Computed values

Q: What does PBEsol give for Sc2Fe3Ru in P63/mmc (remark: the magnetic order is undecided)?
A: The maximum magnetic moment on an individual atom is 1.44 Bohr magnetons, the saturation magnetic polarisation Js is 0.00 T, the magnitude of the spin polarization at the Fermi level is 0.00 % and the energy by which FM order is favored over the best competing order is -1 meV per magnetic atom.

Task: estimate the r2SCAN+rVV10 result for C35H30BrFN4O4 in P1.
Answer: electron occupation of the 2p subshell per carbon atom 2.7, centroid of the occupied C 2p PDOS (E_VBM = 0) -4.82 eV, electron occupation of the 1s subshell per hydrogen atom 0.7, centroid of the occupied H 1s PDOS (E_VBM = 0) -5.27 eV, electron occupation of the 2p subshell per oxygen atom 4.6 and centroid of the occupied O 2p PDOS (E_VBM = 0) -3.74 eV